Simulation summary

A sheet of SiP in R3m (1 layer) was studied in HSE06+BSE, where its lowest direct exciton binding energy equals 0.558 eV and its excitation energy of the lowest-lying bright excitonic state equals 2.397 eV.

Within HSE06+BSE, cubic BiScCa<sub>2</sub>O<sub>6</sub> in Fm-3m, #225 is found to have a lowest direct exciton binding energy of 0.619 eV and a refractive index at 589 nm including excitonic effects of 2.109.

Within G0W0+BSE, triclinic Si<sub>2</sub>SO<sub>3</sub> in P1, #1 (P1 atomic arrangement with 42% mixed pairs) is found to have a lowest direct exciton binding energy of 1.543 eV, an excitation energy of the lowest-lying bright excitonic state of 6.170 eV and a refractive index at 589 nm including excitonic effects of 1.680.

monoclinic C<sub>8</sub>H<sub>7</sub>AsO<sub>2</sub> in P2<sub>1</sub>, #4 was studied in HSE06+BSE, where its lowest direct exciton binding energy equals 2.580 eV and its excitation energy of the lowest-lying bright excitonic state equals 2.518 eV.

hexagonal MgCN<sub>2</sub> in P6<sub>3</sub>/mmc, #194 was studied in HSE06+BSE, where its lowest direct exciton binding energy equals 1.309 eV and its refractive index at 589 nm including excitonic effects equals 1.985.

tetragonal ZnLiPO<sub>4</sub> in I-4, #82 (+1% [100] uniaxial strain, lateral dimensions fixed) was studied in HSE06+BSE, where its lowest direct exciton binding energy equals 1.273 eV, its excitation energy of the lowest-lying bright excitonic state equals 5.827 eV and its refractive index at 589 nm including excitonic effects equals 1.694.

Within HSE06+BSE, orthorhombic C<sub>2</sub>H<sub>3</sub>As in Cmc2<sub>1</sub>, #36 is found to have a lowest direct exciton binding energy of 2.210 eV and an excitation energy of the lowest-lying bright excitonic state of 3.462 eV.